* Zn6AuPd (No. 123): r²SCAN energy above hull 31 meV/atom, cohesive energy 2.29 eV/atom, states at Fermi level 0.22 per eV per atom, unenhanced Sommerfeld coefficient 4.16 mJ/(mol K²), density 10.08 g/cm³, formation energy with spin-orbit coupling -0.252 eV/atom